Computed values

Q: What does DD-RSH-CAM give for LaAgMo2O8 [I-4] (+1.5% biaxial strain in the (001) plane)?
A: The calculated band gap is 5.54 eV.